DFT results

When KO<sub>8</sub>TlW<sub>2</sub> (space group C2/c) is calculated with r²SCAN, the 5d-projected electron count per W site in the occupied bands is 3.1, the centroid of the occupied W 5d PDOS (E<sub>VBM</sub> = 0) is -3.89 eV, the 2p-projected electron count per O site in the occupied bands is 4.9 and the centroid of the occupied O 2p PDOS (E<sub>VBM</sub> = 0) is -2.22 eV.

When AgZn2GaO4 (space group I-42m) is calculated with r²SCAN, the 4p-projected electron count per Ga site in the occupied bands is 0.8, the centroid of the occupied Ga 4p PDOS (E<sub>VBM</sub> = 0) is -4.50 eV, the 2p-projected electron count per O site in the occupied bands is 5.2 and the centroid of the occupied O 2p PDOS (E<sub>VBM</sub> = 0) is -3.41 eV.

When CuGaPd<sub>14</sub> (space group Amm2) is calculated with r²SCAN, the 4d-projected electron count per Pd site in the occupied bands is 9.3, the normalized first moment of the occupied Pd 4d projected density of states about E<sub>F</sub> is -2.57 eV, the 3d-projected electron count per Cu site in the occupied bands is 9.8, the normalized first moment of the occupied Cu 3d projected density of states about E<sub>F</sub> is -2.08 eV, the 4s-projected electron count per Ga site in the occupied bands is 1.2 and the normalized first moment of the occupied Ga 4s projected density of states about E<sub>F</sub> is -7.02 eV.

When AmO<sub>8</sub>P<sub>2</sub>V (space group C2/m) is calculated with r2SCAN+U, the 6d-projected electron count per Am site in the occupied bands is 1.0, the centroid of the occupied Am 6d PDOS (E<sub>VBM</sub> = 0) is -5.18 eV, the 5f-projected electron count per Am site in the occupied bands is 6.2, the centroid of the occupied Am 5f PDOS (E<sub>VBM</sub> = 0) is -0.80 eV, the 3d-projected electron count per V site in the occupied bands is 3.1 and the centroid of the occupied V 3d PDOS (E<sub>VBM</sub> = 0) is -2.28 eV.

When PdSbSm (space group P6<sub>3</sub>/mmc) is calculated with r²SCAN, the 5d-projected electron count per Sm site in the occupied bands is 2.0, the normalized first moment of the occupied Sm 5d projected density of states about E<sub>F</sub> is -2.97 eV, the 4d-projected electron count per Pd site in the occupied bands is 9.4, the normalized first moment of the occupied Pd 4d projected density of states about E<sub>F</sub> is -3.55 eV, the 5s-projected electron count per Sb site in the occupied bands is 1.5 and the normalized first moment of the occupied Sb 5s projected density of states about E<sub>F</sub> is -10.35 eV.

When MgO<sub>12</sub>P<sub>3</sub>TiV (space group Cc) is calculated with r2SCAN+U, the 3d-projected electron count per Ti site in the occupied bands is 1.9, the centroid of the occupied Ti 3d PDOS (E<sub>VBM</sub> = 0) is -5.88 eV, the 3d-projected electron count per V site in the occupied bands is 3.1, the centroid of the occupied V 3d PDOS (E<sub>VBM</sub> = 0) is -2.52 eV, the 3p-projected electron count per P site in the occupied bands is 1.0 and the centroid of the occupied P 3p PDOS (E<sub>VBM</sub> = 0) is -7.15 eV.

When Pb2ScInBr8 (space group P2/m) is calculated with r2SCAN+rVV10, the 5p-projected electron count per In site in the occupied bands is 0.9, the 4p-projected electron count per Br site in the occupied bands is 5.4 and the centroid of the occupied Br 4p PDOS (E<sub>VBM</sub> = 0) is -2.93 eV.

We ran r2SCAN+rVV10 on Bi<sub>3</sub>HfSr (space group Pbcm) and found that its 5d-projected electron count per Hf site in the occupied bands is 3.0, its normalized first moment of the occupied Hf 5d projected density of states about E<sub>F</sub> is -2.03 eV, its 6s-projected electron count per Bi site in the occupied bands is 1.8, its normalized first moment of the occupied Bi 6s projected density of states about E<sub>F</sub> is -10.69 eV, its 6p-projected electron count per Bi site in the occupied bands is 3.7 and its normalized first moment of the occupied Bi 6p projected density of states about E<sub>F</sub> is -2.21 eV.

When CuHoO<sub>8</sub>W<sub>2</sub> (space group P2/c) is calculated with r²SCAN, the 2p-projected electron count per O site in the occupied bands is 4.9 and the centroid of the occupied O 2p PDOS (E<sub>VBM</sub> = 0) is -5.13 eV.

We ran r2SCAN+rVV10 on C10H12N2 (space group Cc) and found that its 2p-projected electron count per C site in the occupied bands is 2.8, its centroid of the occupied C 2p PDOS (E<sub>VBM</sub> = 0) is -5.36 eV, its 1s-projected electron count per H site in the occupied bands is 0.7, its centroid of the occupied H 1s PDOS (E<sub>VBM</sub> = 0) is -6.07 eV, its 2p-projected electron count per N site in the occupied bands is 3.8 and its centroid of the occupied N 2p PDOS (E<sub>VBM</sub> = 0) is -4.25 eV.

We ran r²SCAN on GaN<sub>2</sub>SiV<sub>4</sub> (space group P-6m2) and found that its 3p-projected electron count per Si site in the occupied bands is 2.8, its normalized first moment of the occupied Si 3p projected density of states about E<sub>F</sub> is -4.41 eV, its 2p-projected electron count per N site in the occupied bands is 4.1 and its normalized first moment of the occupied N 2p projected density of states about E<sub>F</sub> is -6.36 eV.

We ran r²SCAN on AlB<sub>2</sub>Ru<sub>5</sub>W<sub>2</sub> (space group P4/mbm) and found that its 2p-projected electron count per B site in the occupied bands is 2.4 and its normalized first moment of the occupied B 2p projected density of states about E<sub>F</sub> is -5.03 eV.

We ran r2SCAN+rVV10 on Au<sub>2</sub>Bi<sub>2</sub>Cs<sub>3</sub>K (space group Pm) and found that its 6s-projected electron count per Bi site in the occupied bands is 1.8, its centroid of the occupied Bi 6s PDOS (E<sub>VBM</sub> = 0) is -10.20 eV, its 6p-projected electron count per Bi site in the occupied bands is 4.3 and its centroid of the occupied Bi 6p PDOS (E<sub>VBM</sub> = 0) is -1.30 eV.

We ran r2SCAN+rVV10 on C<sub>21</sub>H<sub>14</sub>N<sub>2</sub>O<sub>2</sub> (space group P-1) and found that its 2p-projected electron count per N site in the occupied bands is 2.7 and its centroid of the occupied N 2p PDOS (E<sub>VBM</sub> = 0) is -5.89 eV.

When Sr2PdAuSb2 (space group P-6m2) is calculated with r2SCAN+rVV10, the 5p-projected electron count per Sb site in the occupied bands is 4.3 and the normalized first moment of the occupied Sb 5p projected density of states about E<sub>F</sub> is -2.24 eV.

We ran r²SCAN on Au<sub>13</sub>Zn<sub>3</sub> (space group P4mm) and found that its 5d-projected electron count per Au site in the occupied bands is 9.8, its normalized first moment of the occupied Au 5d projected density of states about E<sub>F</sub> is -4.58 eV, its 3d-projected electron count per Zn site in the occupied bands is 10 and its normalized first moment of the occupied Zn 3d projected density of states about E<sub>F</sub> is -7.77 eV.

When Rb2YPuO6 (space group Fm-3m) is calculated with r2SCAN+U, the 4p-projected electron count per Rb site in the occupied bands is 5.9, the centroid of the occupied Rb 4p PDOS (E<sub>VBM</sub> = 0) is -8.48 eV, the 4d-projected electron count per Y site in the occupied bands is 1.2, the centroid of the occupied Y 4d PDOS (E<sub>VBM</sub> = 0) is -2.22 eV, the 6d-projected electron count per Pu site in the occupied bands is 1.7 and the centroid of the occupied Pu 6d PDOS (E<sub>VBM</sub> = 0) is -2.74 eV.

When CsOZn (space group Immm) is calculated with r2SCAN+rVV10, the 5p-projected electron count per Cs site in the occupied bands is 5.9, the centroid of the occupied Cs 5p PDOS (E<sub>VBM</sub> = 0) is -8.88 eV, the 3d-projected electron count per Zn site in the occupied bands is 9.9, the centroid of the occupied Zn 3d PDOS (E<sub>VBM</sub> = 0) is -6.13 eV, the 2p-projected electron count per O site in the occupied bands is 5.4 and the centroid of the occupied O 2p PDOS (E<sub>VBM</sub> = 0) is -2.37 eV.

We ran r²SCAN on InLa<sub>7</sub> (space group Fm-3m) and found that its 5d-projected electron count per La site in the occupied bands is 2.3, its normalized first moment of the occupied La 5d projected density of states about E<sub>F</sub> is -0.98 eV, its 4f-projected electron count per La site in the occupied bands is 0.1, its normalized first moment of the occupied La 4f projected density of states about E<sub>F</sub> is -0.61 eV, its 5s-projected electron count per In site in the occupied bands is 1.2 and its normalized first moment of the occupied In 5s projected density of states about E<sub>F</sub> is -5.29 eV.

When Fe<sub>2</sub>LuO<sub>4</sub> (space group P1) is calculated with r2SCAN+U, the 2p-projected electron count per O site in the occupied bands is 5.1 and the centroid of the occupied O 2p PDOS (E<sub>VBM</sub> = 0) is -4.29 eV.

We ran r2SCAN+rVV10 on Ag<sub>4</sub>SbSe<sub>4</sub> (space group C2/m) and found that its 4d-projected electron count per Ag site in the occupied bands is 9.8, its normalized first moment of the occupied Ag 4d projected density of states about E<sub>F</sub> is -4.02 eV, its 5s-projected electron count per Sb site in the occupied bands is 1.8, its normalized first moment of the occupied Sb 5s projected density of states about E<sub>F</sub> is -8.87 eV, its 5p-projected electron count per Sb site in the occupied bands is 2.5 and its 4p-projected electron count per Se site in the occupied bands is 4.7.

We ran r²SCAN on AcCr<sub>2</sub>NaO<sub>8</sub> (space group I-4m2) and found that its 3d-projected electron count per Cr site in the occupied bands is 3.9, its centroid of the occupied Cr 3d PDOS (E<sub>VBM</sub> = 0) is -3.44 eV, its 6d-projected electron count per Ac site in the occupied bands is 1.0, its centroid of the occupied Ac 6d PDOS (E<sub>VBM</sub> = 0) is -2.57 eV, its 5f-projected electron count per Ac site in the occupied bands is 0.4 and its centroid of the occupied Ac 5f PDOS (E<sub>VBM</sub> = 0) is -1.83 eV.

When C<sub>18</sub>H<sub>24</sub>CuN<sub>6</sub>O<sub>6</sub> (space group P-1) is calculated with r2SCAN+rVV10, the 2p-projected electron count per C site in the occupied bands is 2.6, the centroid of the occupied C 2p PDOS (E<sub>VBM</sub> = 0) is -5.68 eV, the 2p-projected electron count per O site in the occupied bands is 4.8 and the centroid of the occupied O 2p PDOS (E<sub>VBM</sub> = 0) is -4.16 eV.

When CaMgIn (space group Pnma) is calculated with r²SCAN, the 5s-projected electron count per In site in the occupied bands is 1.6, the normalized first moment of the occupied In 5s projected density of states about E<sub>F</sub> is -5.48 eV, the 5p-projected electron count per In site in the occupied bands is 3.6 and the normalized first moment of the occupied In 5p projected density of states about E<sub>F</sub> is -1.49 eV.